| Compound | Space group | Case | Method | Remark | Result | measured |
|---|---|---|---|---|---|---|
| tin(II) sulfate | No. 2 | conduction electrons | HSE06+SOC | - | maximum S²σ/τ at 300 K 7.5 ×10¹⁰ W/(m K² s); maximum S²σ/τ at 600 K 24 ×10¹⁰ W/(m K² s); maximum S²σ/τ at 900 K 41 ×10¹⁰ W/(m K² s) | - |
| Nb3Sc2Si4 | No. 62 | - | DFT (r2SCAN) | - | mean Bader charge on scandium atoms 1.53 e; mean Bader charge on niobium atoms 0.76 e; mean Bader charge on silicon atoms -1.33 e | - |
| CoNi12Sb3 | No. 123 | - | DFT (r2SCAN) | - | N(E_F) 0.85 per eV per atom | - |
| Ag2HgSe4Si | No. 121 | +4.5% [110]/[001] shear strain | HISS | - | calculated minimum vertical band gap 1.448 eV; strain energy E_s 3.461 meV/atom; shear stress τ 0.957 GPa | - |
| CrVO4-type iron orthovanadate | - | - | r²SCAN+U | - | ΔH_f -2.07 eV per atom | FeVO4 (P-1): formation enthalpy -277.72 kcal/mol (298 K) |
| Ba4GeBr3 | P2/c | - | r²SCAN+rVV10 | - | elastic modulus c44 22.4 GPa; elastic modulus c55 23.3 GPa; elastic modulus c66 13.9 GPa; elastic modulus c15 -11.1 GPa; elastic modulus c25 9.8 GPa; elastic modulus c35 -0.1 GPa | - |
| C6H4AgN3O3 | No. 2 | - | r²SCAN+SOC | - | spin-orbit-induced spin splitting in the valence band 0.00 meV; spin-splitting parameter α of the valence band 0.00 eV Å; energy separation of the spin-split conduction bands 0.00 meV; conduction-band spin-splitting coefficient α 0.00 eV Å | - |
| Zr5Al2Te2 | Cmce | - | DFT (r2SCAN) | - | unscreened intraband plasma energy 1.70 eV; lowest unscreened intraband plasma energy over electric-field directions 1.48 eV; position of the lowest plasmon resonance 17.23 eV; absorptance averaged over the solar spectrum in the opaque limit 48 %; daylight transmittance of a 10 nm film 31 %; hyperbolic bandwidth 0.00 eV | - |
| Al3Ga2Hf2 | No. 12 | - | DFT (r2SCAN) | - | elastic modulus c11 267 GPa; elastic modulus c12 62.5 GPa; elastic modulus c13 45.8 GPa; elastic modulus c22 208 GPa; elastic modulus c23 93.2 GPa; elastic modulus c33 199 GPa | - |
| As2Ba2Be2Mn2Te3 | No. 119 | - | r²SCAN+rVV10 | - | highest magnetic moment on any atom 3.90 μB; magnetization 0.00 T; energy of the lowest non-ferromagnetic order relative to the ferromagnetic state -465 meV per magnetic atom | - |
| Ce2RbS6Tl3 | No. 12 | - | r²SCAN+rVV10 shifted to the HSE06 gap | - | calculated absorption threshold measured from the band-gap energy 0.25 eV; E_onset (direct absorption, α = 10/μm) 2.03 eV; absorption coefficient at 589 nm from direct transitions 18 per μm; ideal solar cell efficiency η (thickness L = 0.5 μm, direct absorption) 26.3 % | - |
| melt-quenched amorphous GeZnOx (Ge:Zn = 93:7) | - | - | DFT (r2SCAN) | a learned potential made the glass | low-frequency dielectric constant 6.086 | - |
| KP2Se6Y | No. 19 | - | r²SCAN+rVV10 | - | splitting of the top two valence bands 0.00 eV | - |
| Cu3LaO12Ru4 | No. 204 | - | DFT (r2SCAN) | - | ε_2 at 633 nm 7.7 | - |
| Al2AuCoIr2Ti2 | No. 115 | - | DFT (r2SCAN) | - | imaginary part of the interband dielectric function at 3 eV 21; imaginary part of the interband dielectric function at 5 eV 12 | - |
| CrMn2SSe3 | No. 8 | - | DFT (r2SCAN) | - | phonon cutoff frequency 307 1/cm; mean vibrational frequency 168 1/cm; Debye temperature Θ_D based on the mean phonon frequency ⟨ω⟩ 322 K; largest frequency gap in the phonon band structure 20 1/cm; zero-point vibrational energy 31.2 meV/atom; c_v at 298 K 0.381 J g⁻¹ K⁻¹ | - |